NbGeAs (I4mm) by TM -> cell volume 96.05 Å³, number of formula units Z 2
Au<sub>4</sub>In<sub>3</sub>Sn<sub>3</sub> (P2/c, #13) by GGA-PBEsol -> cell volume 466.8 Å³, number of formula units Z 2
LiSr2ReO6 (I4/m) by SevenNet-l3i5 (machine-learned potential) -> cell volume (Z = 2) 253.3 Å³
B6N5Sb (Amm2) by PBE+D3(BJ) -> cell volume 249.8 Å³, number of atoms in the cell 24
L10 TaIr by SevenNet-l3i5 (machine-learned potential) -> cell volume (2 atoms) 32.30 Å³, volume per atom 16.15 Å³
ZnAl<sub>2</sub>B<sub>6</sub> (P6/mmm, #191) by optB86b-vdW -> cell volume 78.58 Å³, number of formula units Z 1
InGaPAs (P3m1) by PW91 -> cell volume 100.4 Å³, number of atoms in the cell 4, volume per atom 25.11 Å³
CdZn3Se4 (R3m) by MACE-MPA-0 (machine-learned potential) -> cell volume (hexagonal axes) 605.7 Å³, number of formula units Z 3, volume per atom 25.24 Å³